Calculated properties

Formula & Space group & Theory & Phonon energy ħω below which 50% of the resistivity ρ(77 K) arises [meV] \\
\hline
lanthanum nickel silicide (La$_{3}$Ni$_{4}$Si$_{4}$) & Immm & r2SCAN & 11 \\
Y2Rh3Ga & R-3m & r2SCAN & 11 \\